According to r2SCAN, a neutral Al vacancy (next to 4 Sb) in GaAlAsSb [P-4m2] (32-atom cell) has an avg. 1NN radial relaxation around the defect (+ outward, − inward) of -0.309 Å and a maximum change in position of a host atom of 0.311 Å.
At the r2SCAN level, a neutral In vacancy in ScInGaN3 [Cc] (36-atom cell) shows an avg. 1NN radial relaxation around the defect (+ outward, − inward) of 0.195 Å and a maximum change in position of a host atom of 0.247 Å.
At the r2SCAN level, a neutral vacancy on the Bi sublattice (site 1 of 2) in Bi3InS6 [Cmc21, #36] (40 atoms per supercell) shows an avg. 1NN radial relaxation around the defect (+ outward, − inward) of -0.277 Å and a maximum change in position of a host atom of 0.806 Å.
At the r2SCAN level, neutral antisite Ir on the Sc sublattice (next to 1 Cu, 4 Ir, 3 Mg and 6 Sc) in MgSc4Ir2Cu [R-3m, #166] (32 atoms per supercell) shows an avg. 1NN radial relaxation around the defect (+ outward, − inward) of -0.059 Å and a maximum change in position of a host atom of 0.705 Å.
According to r2SCAN, a neutral vacancy on the Co sublattice (next to 8 Co) in Fe3Co5 [R-3m, #166] (32 atoms per supercell) has an avg. 1NN radial relaxation around the defect (+ outward, − inward) of 0.002 Å and a maximum change in position of a host atom of 0.025 Å.
According to r2SCAN, a neutral Hf-on-Zr antisite in HfZrGe2 [R-3m] (28-atom cell) has an avg. 1NN radial relaxation around the defect (+ outward, − inward) of -0.014 Å and a maximum change in position of a host atom of 0.015 Å.
According to r2SCAN, a neutral Sb vacancy in GaBPSb [P3m1] (36-atom cell) (remark: doubtful: the result may have an error that comes from the set-up or the analysis) has an avg. 1NN radial relaxation around the defect (+ outward, − inward) of 0.328 Å.
At the r2SCAN level, a neutral Sc-on-Sn antisite in Sc2SnAs [R-3m] (28-atom cell) shows an avg. 1NN radial relaxation around the defect (+ outward, − inward) of 0.112 Å and a maximum change in position of a host atom of 0.301 Å.